DFT results

Calculations on Ca2 Nb2 O7 [C2/m] (at 600 K) with DFT (r2SCAN) yield a frequency ω at which the normalized cumulative κ_L of 100 nm grains reaches 50% of 68 cm⁻¹ and a frequency ω at which the normalized cumulative κ_L of 100 nm grains reaches 90% of 337 cm⁻¹.

With r²SCAN+rVV10, we obtain for olivine-type Ca₂SiSe₄ (at 600 K) a frequency ω at which the normalized cumulative κ_L of 100 nm grains reaches 50% of 42 cm⁻¹ and a frequency ω at which the normalized cumulative κ_L of 100 nm grains reaches 90% of 121 cm⁻¹.

With DFT (r2SCAN), we obtain for Ca6 H1 N1 Sn2 [Fm3̄m] (at 600 K) a frequency ω at which the normalized cumulative κ_L of 100 nm grains reaches 50% of 65 cm⁻¹ and a frequency ω at which the normalized cumulative κ_L of 100 nm grains reaches 90% of 180 cm⁻¹.

With r²SCAN+rVV10, we obtain for defect chalcopyrite HgGa₂Se₄ [I4̄] (at 300 K) a frequency ω at which the normalized cumulative κ_L of 100 nm grains reaches 50% of 34 cm⁻¹ and a frequency ω at which the normalized cumulative κ_L of 100 nm grains reaches 90% of 87 cm⁻¹.

Calculations on dolomite CaMg(CO₃)₂ [R3̄] (at 600 K) with DFT (r2SCAN) yield a frequency ω at which the normalized cumulative κ_L of 100 nm grains reaches 50% of 104 cm⁻¹ and a frequency ω at which the normalized cumulative κ_L of 100 nm grains reaches 90% of 262 cm⁻¹.

With DFT (r2SCAN), we obtain for Y3CrS6 [Pnnm] (at 300 K) a frequency ω at which the normalized cumulative κ_L of 100 nm grains reaches 50% of 84 cm⁻¹ and a frequency ω at which the normalized cumulative κ_L of 100 nm grains reaches 90% of 179 cm⁻¹.

Calculations on Cu1 O6 Pt1 Te1 [C2/c] (at 600 K) with DFT (r2SCAN) yield a frequency ω at which the normalized cumulative κ_L of 100 nm grains reaches 50% of 77 cm⁻¹ and a frequency ω at which the normalized cumulative κ_L of 100 nm grains reaches 90% of 230 cm⁻¹.

Calculations on Ca4 F5 N1 [Immm] (at 300 K) with DFT (r2SCAN) yield a frequency ω at which the normalized cumulative κ_L of 100 nm grains reaches 50% of 120 cm⁻¹ and a frequency ω at which the normalized cumulative κ_L of 100 nm grains reaches 90% of 292 cm⁻¹.

With r²SCAN+U, we obtain for Al1 Mo1 O6 Sc2 [R3] (at 600 K) a frequency ω at which the normalized cumulative κ_L of 100 nm grains reaches 50% of 108 cm⁻¹ and a frequency ω at which the normalized cumulative κ_L of 100 nm grains reaches 90% of 249 cm⁻¹.

With DFT (r2SCAN), we obtain for F1 O12 P3 Sr5 [P6₃/m] (at 300 K) a frequency ω at which the normalized cumulative κ_L of 100 nm grains reaches 50% of 47 cm⁻¹ and a frequency ω at which the normalized cumulative κ_L of 100 nm grains reaches 90% of 172 cm⁻¹.

Calculations on Mo2 Ni3 O11 Te1 [C2/m] (at 600 K) with r²SCAN+U yield a frequency ω at which the normalized cumulative κ_L of 100 nm grains reaches 50% of 62 cm⁻¹ and a frequency ω at which the normalized cumulative κ_L of 100 nm grains reaches 90% of 167 cm⁻¹.

Calculations on Ac1 Cl1 O1 [P4/nmm] (at 300 K) with DFT (r2SCAN) yield a frequency ω at which the normalized cumulative κ_L of 100 nm grains reaches 50% of 80 cm⁻¹ and a frequency ω at which the normalized cumulative κ_L of 100 nm grains reaches 90% of 341 cm⁻¹.